Calculated properties

Task: estimate the r²SCAN result for Sr₂GeSi₂ (#12).
Answer: volume of the conventional unit cell 518.2 Å³, number of atoms in the cell 20 and volume per atom 25.91 Å³

Q: What does SevenNet-l3i5 (machine-learned potential) give for Mg2CdZnO4 (P3m1)?
A: The unit cell volume is 107.4 Å³ and the number of atoms in the cell is 8.

Task: estimate the PET-MAD-S 1.6+D3(BJ) (machine-learned potential) result for Mo2SeTe3 (P3m1).
Answer: unit cell volume 145.3 Å³ and number of formula units Z 1

Task: estimate the AM05 result for Ba₂SH₂ (#164).
Answer: unit-cell volume 127.1 Å³ and number of formula units Z 1

Task: estimate the vdW-DF-C09 result for AgCuAl2 (P-6m2).
Answer: conventional cell volume 59.99 Å³, number of atoms in the cell 4 and volume per atom 15.00 Å³

Q: What does HSE give for NbCs₃O₄ (#44)?
A: The cell volume V (16 atoms) is 432.0 Å³.

Task: estimate the GGA-PBEsol result for vacancy-ordered double perovskite Rb2SnCl6 (Fm-3m).
Answer: volume of the unit cell 1044 Å³ and number of atoms in the cell 36

Task: estimate the r²SCAN result for Al2Se2S (Imm2).
Answer: volume of the conventional unit cell (10 atoms) 243.8 Å³

Q: What does LAK give for Ag (silver)?
A: The conventional cell volume is 77.36 Å³ and the number of atoms in the cell is 4.

Task: estimate the GGA-PBEsol result for Pt₄Ag₄Mn (#8).
Answer: unit-cell volume (Z = 2) 278.4 Å³

Task: estimate the PET-OMat-S (machine-learned potential) result for Ti2Ni4ZnAl (P-3m1).
Answer: unit-cell volume (Z = 1) 106.3 Å³ and volume per atom 13.29 Å³

Q: What does DFT-LDA give for Pd (palladium)?
A: The conventional cell volume is 56.69 Å³, the number of atoms in the cell is 4 and the volume per atom is 14.17 Å³.

Task: estimate the AM05 result for LiSH (Ama2).
Answer: cell volume V (12 atoms) 193.8 Å³

Q: What does r2SCAN+D3(BJ)-ATM give for MoCu2Al (P63/mmc)?
A: The unit cell volume is 108.8 Å³ and the number of formula units Z is 2.

Task: estimate the SCAN+rVV10 result for InSr₂BaO (#123).
Answer: volume of the unit cell (Z = 1) 146.5 Å³

Task: estimate the r²SCAN result for CuRhH₃ (#156).
Answer: unit cell volume 35.45 Å³ and number of formula units Z 1